Computed values

1. Cs2PbSi (P-42c): HSE06 hybrid DFT volume of the unit cell (Z = 16) 2950 Å³
2. Y2CAt2 (P-3m1): r2SCAN+D3(BJ) volume of the unit cell 141.6 Å³, number of formula units Z 1
3. Y2PbO (I-42d): r2SCAN meta-GGA volume of the unit cell (16 atoms) 382.4 Å³, volume per atom 23.90 Å³
4. Fe2Bi3SbF16 (Cm): PET-OMat-S (machine-learned potential) volume of the unit cell (44 atoms) 673.1 Å³
5. Ba2Bi (I4/mmm): r2SCAN meta-GGA volume of the unit cell (12 atoms) 544.0 Å³, volume per atom 45.33 Å³
6. TiTaIrPtGe2 (R3m): HSE06 hybrid DFT volume of the unit cell (hexagonal axes, 18 atoms) 316.3 Å³
7. CaFePtSi2 (I-4m2): HSE12 volume of the unit cell (10 atoms) 159.6 Å³
8. Pb2Zn4SSe5 (P3m1): DFT (PBEsol) volume of the unit cell 308.5 Å³, number of atoms in the cell 12, volume per atom 25.71 Å³
9. potassium hexafluoroaurate (R-3m): r2SCAN meta-GGA volume of the unit cell (hexagonal axes, 24 atoms) 362.4 Å³
10. TiCdB (P6_3/mmc): r2SCAN meta-GGA volume of the unit cell (Z = 4) 169.0 Å³
11. Ti2Al3 (Fdd2): PET-OMAD-S (machine-learned potential) volume of the unit cell (40 atoms) 635.7 Å³, volume per atom 15.89 Å³
12. InGaSb2 (Cm): PET-MAD-S 1.6 (machine-learned potential) volume of the unit cell 764.0 Å³, number of formula units Z 6, volume per atom 31.83 Å³
13. Ge2SeS (R-3m): HSE06 hybrid DFT volume of the unit cell (hexagonal axes) 250.7 Å³, number of atoms in the cell 12
14. PbIn2I2Br2 (C2/m): r2SCAN+rVV10 volume of the unit cell 522.5 Å³, number of formula units Z 2
15. wurtzite gallium nitride: PBE+D3 volume of the unit cell 46.88 Å³, number of formula units Z 2, volume per atom 11.72 Å³
16. MoNO2F5 (P1): r2SCANh volume of the unit cell (Z = 1) 131.2 Å³
17. Hf2Zr2SeS4Te3 (Pm): optPBE-vdW volume of the unit cell 326.7 Å³, number of formula units Z 1, volume per atom 27.23 Å³
18. Ca6SeTe3S2 (C2): HSE06 hybrid DFT volume of the unit cell (24 atoms) 678.1 Å³
19. PbLaCuSe3 (Pnma): HSE06 hybrid DFT volume of the unit cell (24 atoms) 603.1 Å³
20. HfV2TaC4 (Pmm2): r2SCAN meta-GGA volume of the unit cell 83.27 Å³, number of formula units Z 1
21. lithium metaarsenite (P4/nmm): DFT (PBEsol) volume of the unit cell 88.10 Å³, number of atoms in the cell 8
22. TaCu2Al (Fm-3m): DFT-LDA volume of the unit cell 213.6 Å³, number of atoms in the cell 16
23. K4Cu4SeS3 (Imm2): DFT (PBEsol) volume of the unit cell (24 atoms) 519.3 Å³
24. YSeCl (Pmmn): rev-vdW-DF2 volume of the unit cell 170.8 Å³, number of formula units Z 2, volume per atom 28.46 Å³
25. cryolite-type sodium hexafluoroyttrate: PET-MAD-S 1.6 (machine-learned potential) volume of the unit cell 280.8 Å³, number of atoms in the cell 20, volume per atom 14.04 Å³
26. CdZnSSe (Pmn2_1): r2SCAN+D4 volume of the unit cell (8 atoms) 189.7 Å³
27. scandium arsenide (P6_3/mmc): r2SCAN meta-GGA volume of the unit cell (4 atoms) 84.48 Å³
28. SiGe (Cm): GFN1-xTB (tight binding) volume of the unit cell (16 atoms) 369.8 Å³
29. NbZrV2Si4 (Pmm2): PET-OMat-S (machine-learned potential) volume of the unit cell (8 atoms) 122.4 Å³
30. Fr3CsBr4F4 (Amm2): HSE06 hybrid DFT volume of the unit cell 795.2 Å³, number of formula units Z 2, volume per atom 33.13 Å³
31. KOH·4H2O (P2_1/c): r2SCAN+rVV10 volume of the unit cell 524.4 Å³, number of atoms in the cell 60
32. SrPd6P2 (Pa-3): r2SCAN meta-GGA volume of the unit cell (36 atoms) 614.2 Å³